Simulation summary

compound, symmetry, system, functional, cutoff frequency for 50% of the phonon heat transport [1/cm], cutoff frequency for 90% of the phonon heat transport [1/cm]
SiTe₂ (silicon ditelluride), No. 14, 300 K, r2SCAN+rVV10, 28, 108
WMo₃Te₂Se₆, No. 187, 600 K, r2SCAN+rVV10, 65, 117